Computed values

With DFT-r2SCAN, we obtain for Na6NpO6 in R-3 a net magnetic moment of 1.00 μB per formula unit.
Calculations on NiSnO2 in P63/mmc with DFT-HSE06 (remark: not the ground state) yield a net magnetic moment of 1.99 μB per formula unit.
Calculations on rhombohedral LaInTe2 in R-3m, #166 with DFT-HSE06 yield a net magnetic moment of 0.00 μB per formula unit.
With r²SCAN+rVV10, we obtain for Ge2AsTe4 in C2/m a net magnetic moment of 0.00 μB per formula unit.
Calculations on triclinic bismuth orthotantalate in P-1, #2 with DFT-HSE06 yield a net magnetic moment of 0.00 μB per formula unit.
With r²SCAN+U+rVV10, we obtain for monoclinic yttrium manganate in P21/c, #14 a net magnetic moment of 0.00 μB per formula unit.
With DFT-r2SCAN, we obtain for orthorhombic CoRuRh2 in Pmmm, #47 a net magnetic moment of 0.00 μB per formula unit.
With DFT-r2SCAN, we obtain for orthorhombic Y3Pt3InSb2 in Imm2, #44 a net magnetic moment of 0.00 μB per formula unit.
Calculations on cubic SmAu4Cd3 in Im-3m, #229 with DFT-r2SCAN (remark: 4f moments left out) yield a net magnetic moment of 0.00 μB per formula unit.
With r²SCAN+rVV10, we obtain for hexagonal CsK2P in P63mc, #186 a net magnetic moment of 0.00 μB per formula unit.
Calculations on orthorhombic Mn6Co5Pt in Immm, #71 with DFT-r2SCAN yield a net magnetic moment of 25.23 μB per formula unit.
Calculations on CuPN2 in I-42d with DFT-HSE06 yield a net magnetic moment of 0.00 μB per formula unit.
Calculations on trigonal MnInReO7 in P-3, #147 with r²SCAN+U+rVV10 (remark: the magnetic order is undecided) yield a net magnetic moment of 3.0 μB per formula unit.
With DFT-r2SCAN, we obtain for tetragonal MgVPt6 in P4/mmm, #123 a net magnetic moment of 0.00 μB per formula unit.
With r²SCAN+D4, we obtain for monoclinic ZrTaS4 in P2/m, #10 a net magnetic moment of 0.00 μB per formula unit.
With DFT-r2SCAN, we obtain for monoclinic MnFe4Co6Si in C2/m, #12 a net magnetic moment of 24.85 μB per formula unit.
With r²SCAN+rVV10, we obtain for cubic Cs2NaTcBr6 in Fm-3m, #225 (remark: the magnetic order is undecided) a net magnetic moment of 2.0 μB per formula unit.
With DFT-r2SCAN, we obtain for orthorhombic Ga2SiSe in Pna21, #33 a net magnetic moment of 0.00 μB per formula unit.
Calculations on orthorhombic magnesium selenite in Pnma, #62 with DFT-r2SCAN yield a net magnetic moment of 0.00 μB per formula unit.
Calculations on triclinic SrLa7Cr4Ru4O24 in P1, #1 with DFT-r2SCAN yield a net magnetic moment of 7.00 μB per formula unit.
Calculations on orthorhombic RbVB2O6 in Pna21, #33 with DFT-r2SCAN yield a net magnetic moment of 0.00 μB per formula unit.
Calculations on orthorhombic Tl5CrO4 in Pmmn, #59 with PBE+U yield a net magnetic moment of 0.00 μB per formula unit.
Calculations on orthorhombic Cr2PN3 in Cmc21, #36 with DFT-r2SCAN yield a net magnetic moment of 0.00 μB per formula unit.
Calculations on rhombohedral La2Co3Ni in R-3m, #166 with DFT-PBEsol (remark: other calculations of this phase find no net moment) yield a net magnetic moment of 1.50 μB per formula unit.